Calculated properties

| formula | symmetry | functional | result |
|---|---|---|---|
| SnSc3C | No. 221 | PBEsol with spin–orbit coupling | plasma energy 3.0 eV; root mean square Fermi speed 0.35 ×10⁶ m/s; coupling weighted logarithmic mean phonon energy 29 meV; coupling weighted root mean square phonon energy 34 meV; lambda times mean square phonon energy 210 meV²; phonon energy below which half of lambda lies 27 meV |
| B2 WMo | Pm-3m | r2SCAN | plasma energy 7.4 eV; root mean square Fermi speed 0.81 ×10⁶ m/s; states of both spins at Fermi level 0.51 per eV per atom; electron phonon coupling lambda 0.34; transport electron phonon coupling 0.31; phonon energy below which half of the transport coupling lies 23 meV |
| La5Sb3Br | No. 193 | PBEsol with spin–orbit coupling | plasma energy (a) 1.6 eV; plasma energy (c) 3.4 eV |
| SnPtPr | No. 62 | r2SCAN | plasma energy (a) 2.8 eV; plasma energy (b) 4.3 eV; plasma energy (c) 3.0 eV |